Calculated properties

Within r2SCAN, cubic TaRuBi (F-43m, cubic) is found to have a conventional cell volume of 246.7 Å³, a number of atoms in the cell of 12 and a volume per atom of 20.56 Å³. Cs2KTlF4 (Cm) was studied in r2SCAN, where its conventional cell volume (Z = 2) equals 394.6 Å³.